{"compound": "tetragonal AlAuSc2", "space_group": "#123", "method": "DFT-r2SCAN", "nearest neighbours (Sc–Al) [Å]": 2.94, "nearest neighbours (Sc–Au) [Å]": 2.94}
{"compound": "LaBiO2Se", "space_group": "P21/m", "method": "DFT-r2SCAN", "nearest neighbours (Bi–O) [Å]": 2.28, "nearest neighbours (La–O) [Å]": 2.40, "nearest neighbours (La–Se) [Å]": 3.10}